First-principles data

- Pm-3n V3Sn(100)/P42/mnm MgTa2O6(101) stack: r²SCAN+rVV10 shortest distance across 1.89 Å, interface dipole -0.31 eV
- P42/mnm IrO2(100)/P42/mnm TiO2(110) stack, coincidence cell 2: r²SCAN+rVV10 shortest distance across 2.10 Å, interface dipole 0.944 eV
- Pm-3m HoTl(110)/Pnma GeS(001) stack: r²SCAN+rVV10 shortest distance across 2.61 Å, interface dipole -0.40 eV
- Aem2 Ta3S2(010)/F-43m HfPdSn(110) stack: r²SCAN+rVV10 shortest distance across 2.37 Å, interface dipole 0.54 eV
- Fm-3m Co2FeAl(111) on P-3m1 ZrSe2(0001): r²SCAN+rVV10 shortest distance across 2.43 Å, interface dipole -1.23 eV
- Pbcn Mo2C(010)/C2/c Ta2O5(110) stack: r²SCAN+rVV10 shortest distance across 2.07 Å, interface dipole 0.64 eV
- F-43m NdPdBi(110)/Fd-3m Si(100) stack, coincidence cell 3: r²SCAN+rVV10 shortest distance across 2.30 Å, interface dipole -1.13 eV
- Immm V3B4(112)/R-3m Bi2Se3(0001) stack: r²SCAN+rVV10 shortest distance across 2.00 Å, interface dipole -0.16 eV
- P4/mmm MnIr(110)/R-3 CrGeTe3(0001) stack: r²SCAN+rVV10 shortest distance across 2.47 Å, interface dipole 0.105 eV
- Cmcm ZrSi(010) on Cmme Pb2OClF(010): r²SCAN+rVV10 shortest distance across 2.40 Å, interface dipole 0.28 eV
- R-3m Bi(01-12)/R-3m AgInO2(01-12) stack: r²SCAN+rVV10 shortest distance across 2.49 Å, interface dipole -0.41 eV
- P-6m2 MoC(11-20) on Pna21 MgSiN2(100): r²SCAN+rVV10 shortest distance across 1.90 Å, interface dipole 0.93 eV